DFT-r2SCAN predicts that In4Sb3Se [I-42m] has a ρ (I ∥ a) at 300 K of 57 uOhm cm and a ρ (I ∥ c) at 300 K of 96 uOhm cm.
DFT-r2SCAN predicts that LaIrO3 [Pnma] (absolute temperature 600 K) has a heat-carrier mean free path (median) of 10 nm, a median vg (heat carriers) of 2.4 km/s and a median lifetime of the phonons responsible for heat conduction of 3.7 ps.